First-principles data

crystal	symmetry	functional	Λ at κ_cum/κL = 0.5 (r2SCAN phonon BTE, 300 K) [nm]	four-phonon contribution to the total scattering rate of heat-carrying phonons at 300 K (BTE, r2SCAN) [%]
PrRhBr	P-3m1	r2SCAN+rVV10	21.2	8.0
Cu2HgGeTe2Se2	C2	r2SCAN+rVV10	56.7	22.8
Al8SiO14	Pmc21	DFT-r2SCAN	24.8	5.0